At the DFT (r2SCAN) level, the (112̄0) surface of trigonal AlNiPdHf in P3̄m1, No. 164 (d_slab = 10.4 Å) shows a surface energy γ of 2.04 J/m².
According to DFT (r2SCAN), La2Co2Ni in C2/m has a Co-site V_zz of -2.94 ×10²¹ V/m², a Co quadrupolar asymmetry parameter η_Q of 0.88, a size of the Co NMR quadrupolar coupling C_Q of 29.9 MHz and a highest NQR transition frequency for Co of 5.87 MHz.
At the hybrid DFT (HSE06) level, trigonal Hg₂CaCs₃F₉ in P3̄m1, No. 164 shows a calculated bandgap of 4.04 eV.
At the DFT (r2SCAN) level, tetragonal Th₃CeS₈ in I4/mmm, No. 139 shows a per-atom electron population of the occupied Ce(5d) states of 2.0, a per-atom electron population of the occupied Ce(4f) states of 1.1, a DOS-weighted average of E − E_VBM over occupied Ce 4f states of -0.77 eV, a per-atom electron population of the occupied Th(6d) states of 2.1, a per-atom electron population of the occupied Th(5f) states of 0.7 and a DOS-weighted average of E − E_VBM over occupied Th 5f states of -1.24 eV.
According to DFT (r2SCAN), orthorhombic Ag₆Mg₅ in Immm, No. 71 has a CIE L* of 93, a CIE a* of -1, a CIELAB b* of 0.00 and a C* value in CIELAB color space of 1.
At the DFT (r2SCAN) level, Pb in Fm-3m shows a (1/ρ)(dρ/dT) at 300 K of 0.34 % per K, a resistivity ρ at T = 77 K of 4.5 μΩ cm, a resistivity of a 8 nm nanowire along the most favorable of the three axes at 300 K of 31 μΩ cm, a current-weighted electron mean free path at 300 K of 5.1 nm, a Drude relaxation time at 300 K of 3.0 fs and an electronic contribution to the thermal conductivity at 300 K (Wiedemann–Franz law) of 40 W/(m·K).
According to DFT (r2SCAN), tetragonal RhVMg in I4/mmm, No. 139 has a ratio of absorption cross-section to particle volume for a small sphere suspended in water at wavelengths of 400 to 700 nm of 11 μm²/μm³ and a ratio of absorption cross-section to particle volume for a small sphere suspended in water at wavelengths of 700 to 1350 nm of 2.9 μm²/μm³.
At the DFT (r2SCAN) level, orthorhombic Pd₅BaAs₃ in Cmcm, No. 63 shows a ratio of absorption cross-section to particle volume for a small sphere suspended in water at wavelengths of 400 to 700 nm of 22 μm²/μm³ and a ratio of absorption cross-section to particle volume for a small sphere suspended in water at wavelengths of 700 to 1350 nm of 5.9 μm²/μm³.
According to hybrid DFT (HSE06), orthorhombic ZnBa₂Sb₂ in Ibam, No. 72 has a calculated bandgap of 0.80 eV.
According to r²SCAN+rVV10, the (101) surface of defect chalcopyrite cadmium aluminum selenide (remark: may be polar) has a surface energy γ of 0.63 J/m².
At the hybrid DFT (HSE06) level, rock-salt hafnium mononitride (under +3.6% shear between [110] and [001]) shows a lowest Γ-point phonon frequency excluding acoustic modes (imaginary reported as negative) of 504.9 1/cm.
At the r²SCAN+U level, Cu3V4O12 in Im-3 shows a local magnetic moment on Cu of 0.58 μ_B, a local magnetic moment on V of -0.42 μ_B and a local magnetic moment on O of 0.12 μ_B.
According to DFT (r2SCAN), hexagonal TiHfSbAs in P6̄m2, No. 187 has a PDOS(E_F) of hafnium 5d orbitals per eV per atom of Hf of 0.40, a PDOS(E_F) of titanium 3d orbitals per eV per atom of Ti of 0.85, a PDOS(E_F) of antimony 5s orbitals per eV per atom of Sb of 0.005, a PDOS(E_F) of antimony 5p orbitals per eV per atom of Sb of 0.039, a PDOS(E_F) of arsenic 4s orbitals per eV per atom of As of 0.001 and a PDOS(E_F) of arsenic 4p orbitals per eV per atom of As of 0.024.
According to DFT (r2SCAN), N substituting for Ge at the NiGe(010)/Ge(001) interface (areal density 1.55 × 10¹⁴ cm⁻²) (remark: another sort of site lies lower; the Fermi level reaches a band edge; an idealized interface; this method failed its lab check) has a dopant-induced shift of the electron Schottky barrier of 0.02 eV.
According to DFT (r2SCAN), La6YAg5 in Cmmm has an average partial charge on lanthanum by Bader partitioning of 1.10 e, an average partial charge on yttrium by Bader partitioning of 0.74 e and an average partial charge on silver by Bader partitioning of -1.47 e.
According to DFT (PBEsol), monoclinic ordered Ba₀.₂₅Ca₀.₇₅O₃ in C2, No. 5 (remark: doubtful: two programs disagree under PBEsol) has an effective mass of electrons of 2.51 m_e.
At the DFT (r2SCAN) level, Li2EuGeO4 in I-42m shows a J_s of 0.88 T.
According to DFT (r2SCAN), tetragonal ZnRh₂Ni in P4/mmm, No. 123 has an average imaginary part of the interband relative permittivity (800–2500 nm) of 64.
At the r²SCAN+rVV10 level, hexagonal Pt₂Ir₃P₂ in P6₃/mmc, No. 194 shows a magnetic moment per atom of 0.00 μB per atom.
According to DFT (r2SCAN), a film of ScAg₄ on InGaAs₂(110) has an interfacial energy per unit area (γ_int) of 0.14 J/m².
According to HSE06+SOC, the InₓGa₁₋ₓN (x = 0.125)/InₓAl₁₋ₓN (x = 0.25) heterojunction on GaN(0001) has a CBO (second layer relative to the first layer) of 0.448 eV, a calculated bandgap of the first layer of 2.75 eV and a calculated bandgap of the second layer of 3.57 eV.
According to DFT (r2SCAN), LaRhF6 in Fm-3m has an average partial charge on lanthanum by Bader partitioning of 2.41 e, an average partial charge on rhodium by Bader partitioning of 1.75 e and an average partial charge on fluorine by Bader partitioning of -0.69 e.
According to r²SCAN+rVV10, CaZrO₃(001) grown on Ta(110) (remark: an idealized interface; this method failed its lab check) has a clamped-ion interfacial 1/C of -2.0 m²/F and an extra SiO₂-equivalent thickness with electronic screening only of -0.7 angstrom.
According to r²SCAN+rVV10, triclinic K₃Gd(C₂O₄)₃·3H₂O in P1̄, No. 2 has a pressure coefficient of the band gap dE_g/dP of -27.6 meV/GPa, a calculated volumetric deformation potential of the energy gap of 0.84 eV, a calculated direct band gap deformation potential ∂E_g,dir/∂ln V of 0.85 eV, a slope of ln(magnetic moment) vs. ln(volume) of 0.00 and a hydrostatic bulk modulus of 30.6 GPa.
At the DFT (r2SCAN) level, trigonal CoFe₇Zr₄ in P3̄m1, No. 164 shows an average volume per atom of 14.9 Å^3/atom.
At the hybrid DFT (HSE06) level, orthorhombic GeSbTe in Pnna, No. 52 shows a calculated electronic band gap of a single layer of 1.89 eV.
At the DFT (r2SCAN) level, orthorhombic Hf₃CSb in Cmcm, No. 63 shows a DOS at E_F with SOC of 0.41 per eV per atom.
At the hybrid DFT (HSE06) level, Cs2TlFeF6 in Fm-3m shows a calculated bandgap of 3.94 eV.
According to DFT (r2SCAN), cubic Laves phase Mg₂Gd (remark: metallic, and in good metals electrons carry most of the heat) has a Pugh's ductility index (B/G) of 1.81, a longitudinal acoustic velocity of 4.14 km/s, a transverse elastic wave velocity v_t of 2.34 km/s, a v_m of 2.60 km/s, a Debye temperature θ_D of 260 K and a κ_L,min of 0.55 W/(m·K).
At the DFT (r2SCAN) level, the (100) surface of tetragonal CuSrTeF in P4/nmm, No. 129 (CuSrTeF termination above CuSrTeF, from the bulk band edges) shows a CBM depth below vacuum of 1.62 eV.
According to LDA (VWN), tetragonal AgMg₂BaSi in I4mm, No. 107 has a mean density of states in a window of roughly ±0.2 eV centred on E_F of 0.445 states/eV per atom.
According to r²SCAN+SOC, electrons in TlAgS in Pnma (remark: The undoped crystal's own electrons and holes change the coefficient by 10 μV/K or more up to 10¹⁸ per cm³ at 600 K and up to 10¹⁹ at 900 K, and the second set's often at heavier doping and lower temperature too. Those values hang on the gap, and on giving electrons and holes the same relaxation time. r2SCAN usually makes a gap too narrow. HSE06 gives these bands a gap of 0.98 eV) has a thermopower S with 1e+18 carriers/cm³ at 300 K of -410 μV/K, a thermopower S with 1e+19 carriers/cm³ at 300 K of -215 μV/K and a thermopower S with 1e+20 carriers/cm³ at 300 K of -60 μV/K.